{"formula": "ordered Hf₀.₅Zr₀.₅O₂", "sg": "P4̄m2, tetragonal", "case": "interstitial hydrogen atom", "xc": "r2SCAN with HSE06 band edges", "transition level ε(1+/1-) measured from the VBM [eV]": 3.95, "transition level ε(1+/1-) measured down from the CBM [eV]": 2.01}
{"formula": "La₂W₂O₉", "sg": "P1̄, triclinic", "case": "carbon atom occupying an oxygen lattice site, site multiplicity 2, Wyckoff letter i, coordinates 0.49, 0.15, 0.72", "xc": "r2SCAN with HSE06 band edges", "remark": "further charges may be stable", "transition level ε(4+/2+) measured from the VBM [eV]": 2.75, "transition level ε(4+/2+) measured down from the CBM [eV]": 1.74, "transition level ε(2+/0) measured from the VBM [eV]": 3.02, "transition level ε(2+/0) measured down from the CBM [eV]": 1.47, "transition level ε(0/2-) measured from the VBM [eV]": 3.30, "transition level ε(0/2-) measured down from the CBM [eV]": 1.19}
{"formula": "MgRuP", "sg": "P6̄2m, hexagonal", "case": "99Ru Mössbauer resonance", "xc": "r2SCAN meta-GGA", "Ru Mössbauer isomer shift with respect to ruthenium metal [mm/s]": -0.49, "signed quadrupole coupling constant (QCC) of Ru [mm/s]": 0.69, "EFG tensor eigenvalue V_zz for Ru [×10²¹ V/m²]": 8.87, "ruthenium electric field gradient (EFG) asymmetry parameter": 0.44}
{"formula": "KSnBr₂F", "sg": "P2₁/m, monoclinic", "xc": "r2SCAN+rVV10", "hull distance [meV per atom]": 0.0, "E_coh per atom [eV per atom]": 3.45, "mass per unit volume [g/cc]": 4.17, "SOC-corrected formation energy [eV per atom]": -1.799}
{"formula": "In₃Ga₄Sn", "sg": "Pmmn, orthorhombic", "xc": "r2SCAN meta-GGA", "Fermi-level DOS projected onto In 5s orbitals (per eV per In atom)": 0.12, "Fermi-level DOS projected onto In 5p orbitals (per eV per In atom)": 0.31, "Fermi-level DOS projected onto Ga 4s orbitals (per eV per Ga atom)": 0.087, "Fermi-level DOS projected onto Ga 4p orbitals (per eV per Ga atom)": 0.33, "Fermi-level DOS projected onto Sn 5s orbitals (per eV per Sn atom)": 0.087, "Fermi-level DOS projected onto Sn 5p orbitals (per eV per Sn atom)": 0.39}
{"formula": "barium metatitanate (BaTiO₃)", "sg": "C222₁, orthorhombic", "case": "scandium atom occupying a titanium lattice site (site 2 of 2), 1 out of 6", "xc": "GGA-PBEsol", "energy of substitution [eV]": 1.71}
{"formula": "Ag₂InGaSe₄", "sg": "I4̄, tetragonal", "xc": "HSE06 hybrid DFT", "lowest zone-center optical phonon frequency (negative if imaginary) [cm^-1]": 30.89}
{"formula": "La₃Bi₂Se", "sg": "P3̄m1, trigonal", "xc": "r2SCAN+rVV10", "average volume per atom [Å³ per atom]": 33.5}
{"formula": "MgIr₄", "sg": "I4/m, tetragonal", "xc": "r2SCAN meta-GGA", "elastic tensor component C16 [GPa]": -29.3}
{"formula": "Cu3GaAl2Se6", "sg": "C2", "case": "(11-2) surface, ending in 3 Cu over 3 Se, 3 Cu, 3 Se and 3 Al, from the bulk band edges", "xc": "r2SCAN meta-GGA", "CBM depth below vacuum [eV]": 4.01}
{"formula": "MgNi₂O₃", "sg": "P3̄m1, trigonal", "xc": "r2SCAN+U", "vibrational free energy at 50 K [meV per atom]": 65, "vibrational free energy at 100 K [meV per atom]": 65, "vibrational free energy at 200 K [meV per atom]": 58, "vibrational free energy at 298 K [meV per atom]": 45, "vibrational free energy at 600 K [meV per atom]": -34, "vibrational free energy at 1000 K [meV per atom]": -194}
{"formula": "Ti₁₂AgIn₃", "sg": "P4/mmm, tetragonal", "xc": "r2SCAN meta-GGA", "average volume per atom [Å³ per atom]": 18.4}
{"formula": "BaSmCuTeSe₂", "sg": "Cmcm, orthorhombic", "xc": "HSE06 hybrid DFT", "remark": "4f levels left out", "computed E_g [eV]": 1.42}
{"formula": "Co₄Pd₈Ni₃Pt", "sg": "R3m, rhombohedral", "xc": "PBEsol+DMFT", "largest persistent d-electron local moment in the paramagnet [μB]": 1.701, "largest instantaneous d-shell magnetic moment [μB]": 1.939, "quasiparticle mass enhancement factor m*/m_b": 3.192}
{"formula": "Li2AuAs", "sg": "Cmcm", "xc": "GGA-PBEsol", "lowest zone-center optical phonon frequency (negative if imaginary) [cm^-1]": 37.51}
{"formula": "Y2C2Te", "sg": "C2/c", "xc": "r2SCAN meta-GGA", "elastic tensor component C11 [GPa]": 130, "elastic tensor component C12 [GPa]": 54.3, "elastic tensor component C13 [GPa]": 53.1, "elastic tensor component C22 [GPa]": 131, "elastic tensor component C23 [GPa]": 50.5, "elastic tensor component C33 [GPa]": 122}
{"formula": "KMgRhH₆", "sg": "F4̄3m, cubic", "xc": "GGA-PBEsol", "E_f [eV per atom]": -0.28}
{"formula": "TaNiRuPt", "sg": "Pmmm", "xc": "r2SCAN meta-GGA", "bulk modulus B [GPa]": 273}
{"formula": "LaEr₃S₆", "sg": "P2₁/m, monoclinic", "xc": "r2SCAN meta-GGA", "average volume per atom [Å³ per atom]": 23.5}
{"formula": "cubic zinc selenide (110)/rhombohedral copper indium oxide (112̄0) stack", "xc": "r2SCAN+rVV10 with HSE06 band edges", "VBO (ZnSe − CuInO₂) [eV]": -0.351, "CBO (ZnSe − CuInO₂) [eV]": 0.304}
{"formula": "Fe₃Al₂Pb", "sg": "P6̄m2, hexagonal", "xc": "PBEsol+DMFT", "largest persistent d-electron local moment in the paramagnet [μB]": 1.551, "largest instantaneous d-shell magnetic moment [μB]": 2.187, "quasiparticle mass enhancement factor m*/m_b": 4.134}
{"formula": "CoCu₁₁", "sg": "C2/m, monoclinic", "case": "(010) in-plane biaxial strain of +3%", "xc": "HSE06 hybrid DFT", "computed E_g [eV]": 0.00}
{"formula": "LaNiAl₄", "sg": "Cmcm, orthorhombic", "xc": "r2SCAN meta-GGA", "ω_p [eV]": 4.05, "root-mean-square Fermi velocity [×10⁵ m/s]": 5.72, "ρ_0 × λ [×10⁻¹⁶ Ω m²]": 18.7, "min. plasma freq. [eV]": 3.11, "maximum plasma frequency [eV]": 4.84, "figure of merit ρλ along the optimal transport axis [×10⁻¹⁶ Ω m²]": 13.1}
{"formula": "RaSnF₄", "sg": "P4/nmm, tetragonal", "xc": "r2SCAN+rVV10", "computed smallest same-k valence-to-conduction gap with SOC [eV]": 3.90}